Task: estimate the r2SCAN result for YW<sub>3</sub>B<sub>4</sub> (#25).
Answer: energy above the ground-state hull 94 meV/atom, energy of cohesion 6.99 eV/atom, density of states at the Fermi level 0.31 per eV per atom, unrenormalised electronic heat capacity coefficient 5.84 mJ/(mol K²), crystal density 12.06 g/cm^3 and formation enthalpy with spin-orbit coupling -0.371 eV/atom

Q: What does r2SCAN give for LiBaGe<sub>2</sub> (#62)?
A: The energy above the ground-state hull is 0.0 meV/atom, the energy of cohesion is 3.46 eV/atom, the density of states at the Fermi level is 0.22 per eV per atom, the unrenormalised electronic heat capacity coefficient is 2.08 mJ/(mol K²) and the crystal density is 4.68 g/cm^3.